DFT results

crystal  space group  functional  result
Ti3Sn  Pm-3m  GGA-PBEsol  unit cell volume 69.43 Å³; number of atoms in the cell 4
YPt4B  P6/mmm  r²SCAN  unit cell volume 193.3 Å³; number of atoms in the cell 12
In5Cl2Br3  C2/m  BEEF-vdW  unit cell volume 759.6 Å³; number of formula units Z 2; volume per atom 37.98 Å³
protoenstatite (MgSiO3)  -  r²SCAN0  unit cell volume 422.8 Å³; number of formula units Z 8
BeSnPAs  I212121  PET-MAD-S 1.6 (machine-learned potential)  unit cell volume 337.4 Å³; number of formula units Z 4
Na6Si2Se7  C2/c  r²SCAN  unit cell volume 1537 Å³; number of atoms in the cell 60
Zn2SiO4-III  -  r²SCAN  unit cell volume 346.4 Å³; number of formula units Z 4; volume per atom 12.37 Å³
NbAl12  Im-3  PET-MAD-S 1.6 (machine-learned potential)  unit cell volume 443.4 Å³; number of formula units Z 2; volume per atom 17.05 Å³
Ti2NiPd  Cmmm  HSE  unit cell volume 113.9 Å³; number of atoms in the cell 8
A15 Ta3Sb  -  r²SCAN+rVV10  unit cell volume (8 atoms) 145.0 Å³
Ba4Pb2BiAsSb2  Pm  HSE  unit cell volume (Z = 1) 411.9 Å³
double perovskite Sr2CaTeO6  -  HSE  unit cell volume 278.4 Å³; number of atoms in the cell 20
Ca2PaScBi4  P2/m  r²SCAN+rVV10  unit cell volume (8 atoms) 251.0 Å³; volume per atom 31.38 Å³
La2BiH2I  P-3m1  r²SCAN  unit cell volume 146.5 Å³; number of formula units Z 1
Ca2NiO2Br2  I4/mmm  r²SCAN+rVV10  unit cell volume 250.6 Å³; number of atoms in the cell 14; volume per atom 17.90 Å³
Cs2AlVTe4  C2  HSE12s  unit cell volume 687.8 Å³; number of atoms in the cell 16
Hg2AtBr3  Cm  r²SCAN+D3(BJ)  unit cell volume 842.1 Å³; number of atoms in the cell 24; volume per atom 35.09 Å³
Al2CuAgO4  P-6m2  SevenNet-l3i5 (machine-learned potential)  unit cell volume (8 atoms) 86.73 Å³; volume per atom 10.84 Å³
BaPt2In2  I4/mmm  AM05  unit cell volume (10 atoms) 236.6 Å³; volume per atom 23.66 Å³
GeBiSbSe4  I-4m2  PET-OMat-S (machine-learned potential)  unit cell volume 384.1 Å³; number of atoms in the cell 14
BeCu2SiSe4  I-42m  r²SCAN  unit cell volume 315.3 Å³; number of atoms in the cell 16
KTcCuH9  P-6m2  r²SCAN  unit cell volume 110.2 Å³; number of formula units Z 1; volume per atom 9.180 Å³
Cs8Mg4SbAs3I4  P1  DFT-LDA  unit cell volume (Z = 1) 813.8 Å³
HfCu2  I4/mmm  WC  unit cell volume 86.90 Å³; number of formula units Z 2; volume per atom 14.48 Å³
Co3AgAl4  P4/mmm  r²SCAN  unit cell volume (8 atoms) 100.0 Å³; volume per atom 12.50 Å³
Au2AsPO8  P-4  WC  unit cell volume 159.5 Å³; number of atoms in the cell 12
Sr3BiO6  R-3  r²SCAN  unit cell volume (hexagonal axes) 1049 Å³; number of formula units Z 6; volume per atom 17.48 Å³
MgCd2Zn2S5  R3m  GGA-PBE  unit cell volume (hexagonal axes, 30 atoms) 691.0 Å³
MoCrAl2B2  Amm2  r²SCAN  unit cell volume (12 atoms) 130.7 Å³
Ca4SSe3  P4/mmm  PET-OMAD-S (machine-learned potential)  unit cell volume (8 atoms) 196.1 Å³
Cs3SiB11H2  Cmcm  r²SCAN+rVV10  unit cell volume 969.7 Å³; number of formula units Z 4
Ba2ScTaO6  P4/mmm  DFT-LDA  unit cell volume (Z = 1) 134.5 Å³